LiPmSe2 (R-3m) by DFT (r2SCAN) -> avg. Bader charge (Li) 0.91 e, avg. Bader charge (Pm) 1.87 e, avg. Bader charge (Se) -1.39 e
Ba4PuRu3O12 (R-3m) by DFT (r2SCAN) -> spin polarization P at the Fermi energy 100 %